DFT results

With r2SCAN meta-GGA, we obtain for Sr₂CaZn (P4mm) a number of 3d electrons per zinc atom in filled states of 10 and an occupied Zn 3d band centre relative to E_F of -7.12 eV. Calculations on AuAlSSe (Pm) with HSE06+D3(BJ) yield a calculated direct band gap of 1.283 eV and a directionally averaged hole effective mass (harmonic mean) of 0.582 m₀. Calculations on HfO₂ (Pbcn) with r2SCAN meta-GGA yield an EFG V_zz (Hf) of 11.6 ×10²¹ V/m², an EFG asymmetry parameter η at the Hf site of 0.90, a magnitude of the Hf quadrupole coupling constant of 947 MHz, a highest-frequency Hf NQR line of 185 MHz, an EFG V_zz (O) of -1.83 ×10²¹ V/m² and an EFG asymmetry parameter η at the O site of 0.26. With r2SCAN meta-GGA, we obtain for a-Co₀.₈₈B₀.₁₂ (remark: a learned potential made the glass) a material density of 8.590 g/cm3, an average coordination number Z of 12.375, an average bond length of 2.447 angstrom and an E_form of 0.079 eV per atom. With r2SCAN meta-GGA, we obtain for Cu₂SnSe₂S (Cmc2₁) a Pugh's ductility index (B/G) of 2.49, a speed of longitudinal sound waves of 4.30 km/s, a shear-wave speed c_s of 2.20 km/s, an average sound velocity of 2.46 km/s, a Debye temperature (Θ_D) of 261 K and a minimum lattice contribution to the thermal conductivity of 0.61 W/(m·K). With r2SCAN meta-GGA, we obtain for Ca₂Au₄InGe₃ (P4̄m2) a modulus of elasticity in shear of 22.5 GPa, a Young's modulus of 61.7 GPa, a Poisson's ratio of 0.37, a D_calc of 9.39 g/cm3, a bulk modulus of 79.3 GPa and a universal anisotropy index A^U of 0.18. Calculations on Rb₂NaBi (P6₃/mmc) with HSE06 hybrid DFT yield a calculated direct band gap of 0.37 eV and a calculated SOC-corrected band gap of 0.00 eV. Calculations on Rb₄Sc₃UTe₈ (R3̄m) with HSE06 hybrid DFT yield a calculated band-gap energy of 1.05 eV. With HSE06 hybrid DFT, we obtain for the C-F pair (C_Si–Fᵢ) in low quartz (SiO₂) (remark: some electrons of C_Si–F_i(-3) may be the host's own; C_Si–F_i(-3) may not be converged; C_Si–F_i can rearrange into a lower defect; some electrons of C_Si(-2) may be the host's own; the host may rearrange around C_Si(-2); F_i can rearrange into a lower defect) an E_b (C_Si′′ + Fᵢ′ -> (C_Si-Fᵢ)′′′, positive means attraction) of -0.70 eV. Calculations on PtIn₆Ga₂O₈ (Fm3̄m) with r2SCAN meta-GGA yield an energy separation between the two highest valence bands of 0.00 eV. With HSE06 hybrid DFT, we obtain for TiHf₄AlC₂ (P6̄m2) a calculated band-gap energy of 0.00 eV. With MACE-MPA-0 (machine-learned potential), we obtain for BaFe₂C₂ (I4/mmm) an incompressibility of 114 GPa.